Calculated properties

Cs2TeI2Cl4 [I4/mmm] was studied in r2SCAN+rVV10, where its V/N equals 35.8 A^3/atom.